Calculated properties

1. Ga2AlSb3 (Imm2): DFT (PBEsol) unit cell volume 346.1 Å³, number of formula units Z 2
2. Na2BaTeCl2 (P-3m1): vdW-DF-cx unit cell volume 171.1 Å³, number of atoms in the cell 6
3. ordered TiSi0.5Ge0.5 (Pmmm): LAK unit cell volume (4 atoms) 62.29 Å³
4. BaIrPb (P4/nmm): PET-OMat-S (machine-learned potential) (remark: doubtful: it relaxed to a cell whose proportions differ from the given one's by over 8%) unit cell volume (6 atoms) 184.3 Å³, volume per atom 30.71 Å³
5. Si5Se7 (C2/m): DFT-LDA unit cell volume (Z = 2) 482.2 Å³, volume per atom 20.09 Å³
6. TaAgCo2 (P4/mmm): OFR2 unit cell volume 54.19 Å³, number of atoms in the cell 4
7. TiTaNiAl9 (Fmm2): PET-OMat-S (machine-learned potential) unit cell volume 745.8 Å³, number of formula units Z 4
8. In4Ga2PSb5 (P3m1): r2SCAN meta-GGA unit cell volume 377.4 Å³, number of formula units Z 1, volume per atom 31.45 Å³
9. Pd3Ag2Hg2 (C2/c): r2SCAN meta-GGA unit cell volume 481.8 Å³, number of formula units Z 4, volume per atom 17.21 Å³
10. CdIn2GeSbAs3 (Cm): r2SCAN meta-GGA unit cell volume 454.7 Å³, number of atoms in the cell 16
11. Re2AlGaSi2 (I-4m2): r2SCAN meta-GGA unit cell volume 650.5 Å³, number of formula units Z 8, volume per atom 13.55 Å³
12. V2WC3 (Immm): r2SCAN meta-GGA unit cell volume 113.4 Å³, number of atoms in the cell 12, volume per atom 9.450 Å³
13. Zr2SiSe6 (P21/c): r²SCAN+rVV10 unit cell volume 934.2 Å³, number of formula units Z 4
14. Zn5S2Te3 (R3m): DFT (PBEsol) unit cell volume (hexagonal axes) 729.7 Å³, number of formula units Z 3, volume per atom 24.32 Å³
15. Ag2HgSiSe2Te2 (C2): r2SCAN meta-GGA unit cell volume 460.2 Å³, number of atoms in the cell 16
16. InGa5N6 (P31m): r²SCAN+D3(BJ) unit cell volume 142.7 Å³, number of atoms in the cell 12
17. Ge2ZrTiO6 (Amm2): DFT (PBE) unit cell volume 276.5 Å³, number of formula units Z 2
18. Ga2Si2O7 (C2/m): r2SCAN meta-GGA unit cell volume 228.6 Å³, number of atoms in the cell 22
19. Ta3Mn8Al (P3m1): DFT (PBE) unit cell volume (Z = 1) 154.2 Å³, volume per atom 12.85 Å³
20. Y5Ru2 (C2/c): r2SCAN meta-GGA unit cell volume (Z = 4) 730.2 Å³
21. CaHgF2I2 (R-3m): DFT (PBE) unit cell volume (hexagonal axes) 662.9 Å³, number of atoms in the cell 18, volume per atom 36.83 Å³
22. Hf3Se2 (I4/mmm): rVV10 unit cell volume 220.1 Å³, number of formula units Z 2
23. Mg3Ga (Pm-3m): r2SCAN meta-GGA unit cell volume 80.40 Å³, number of atoms in the cell 4, volume per atom 20.10 Å³
24. HfZrMoIr (P4mm): HSE06 hybrid DFT unit cell volume 71.13 Å³, number of atoms in the cell 4